crystal & space group & system & method & remark & result \\
\hline
HgUO4 & Cmmm & - & r2SCAN+rVV10 & - & E$_{ST}$ (electron) 0.49 eV; electron polaron level below the CBM 1.06 eV \\
Ni$_8$CuAu$_3$ & P-6m2 & pressure: 1.5 GPa & DFT (PBEsol) & doubtful & total magnetic moment per atom 0.3 μ_B/atom \\
CsOH·2H$_2$O & Pca2$_1$ & $\mathrm{Ca_{Cs}}$, Wyck. 4a, frac. coords. 0.15 0.4 0.39 & r2SCAN with HSE06 band edges & further charges may be stable & donor level (+1/0) above E$_v$ 4.92 eV; donor level (+1/0) below E$_c$ 1.50 eV \\
C-type scandium oxide & - & $\mathrm{Zr_{Sc}}$ & PBE0 & - & metastable donor level (+1/0) above E$_v$ 5.62 eV; metastable acceptor level (0/-1) above E$_v$ 5.57 eV \\
Ba$_4$NpSe$_6$ & R-3c & - & r2SCAN+rVV10 & - & absolute value of the spin moment μ$_S$ at the Np site (SOC included) 2.88 Bohr magnetons; net spin magnetic moment including spin–orbit interaction 2.87 μB per formula unit \\
CuLi$_8$ & I4/mmm & - & PET-OMat-S (machine-learned potential) & - & heat of formation 0.0 eV per atom \\
ordered Ga$_{0.8}$Al$_{0.2}$Sb & R3m & - & DFT (r2SCAN) & - & electron effective mass 0.04 m_0 \\
cubic ZrC(100) deposited on hexagonal CaP(10-10) & - & - & r2SCAN+rVV10 & this method failed a lab check: work of separation & interfacial work of separation 1.27 J m-2 \\
Ba$_4$Sn$_3$VO$_{12}$ & I4/mmm & - & r2SCAN+U & - & paramagnetic Curie temperature θ$_p$ -0.38 K \\
Mn$_2$GaC & R-3m & - & DFT (r2SCAN) & - & average QTAIM atomic volume of Mn 9.9 Å3; average QTAIM atomic volume of Ga 16.2 Å3; average QTAIM atomic volume of C 9.3 Å3 \\
Fm-3m Cu(111) on Fm-3m K2O(111) & - & - & r2SCAN+rVV10 & - & minimum interfacial distance 3.09 angstrom; interfacial dipole 2.72 eV \\
amorphous Si$_{0.95}$Zr$_{0.05}$O$_x$N$_y$ (N/(N+O) = 0.4) & - & - & r2SCAN+rVV10 & a learned potential made the glass; the cells have voids; this method failed its lab check; its conductivities tend to be low & harmonic (Allen-Feldman) thermal conductivity at 600 K 1.15 W m-1 K-1 \\
tungsten dichloride dioxide & - & $\mathrm{S_{Cl}}$ in a sheet, 12.5% S substitution & HISS & doubtful & theoretical widest DOS gap near the Fermi level E$_F$ 1.756 eV \\
CeCdBi$_2$ & I4/mmm & - & r2SCAN+rVV10 & - & density of states at the Fermi level with spin-orbit coupling 0.71 per eV per atom \\
Sc$_4$MgHf & P4/mmm & - & DFT (r2SCAN) & - & bulk elastic modulus 60 GPa \\
YRh3As & I4mm & - & DFT (r2SCAN) & - & NN Rh–As separation 2.31 angstrom; NN Y–Rh separation 2.96 angstrom \\